First-principles data

Formula, Symmetry, Method, Result
SrMnFe3As3, P4/nmm, PBE, unit cell volume 266.6 Å³; number of atoms in the cell 16; volume per atom 16.66 Å³
Ti2WAl2, C2/m, r2SCAN, unit cell volume (10 atoms) 159.3 Å³
Na2ClBr, P4/mmm, PBE, unit cell volume (4 atoms) 94.71 Å³
RuNiCu, I4mm, MACE-MPA-0 (machine-learned potential), unit cell volume 73.64 Å³; number of atoms in the cell 6
Sr3Sc4O9, R3, HSE06, "unit cell volume (hexagonal axes, Z = 3) 655.7 Å³; volume per atom 13.66 Å³"
Lu5Ir3B, P6_3/mcm, r2SCAN, unit cell volume 349.0 Å³; number of formula units Z 2
Sr2CoGe2, C2/m, r2SCAN, unit cell volume 490.6 Å³; number of formula units Z 4
VSn3S8, P-3m1, PBE+D3(BJ), unit cell volume (Z = 1) 250.5 Å³; volume per atom 20.87 Å³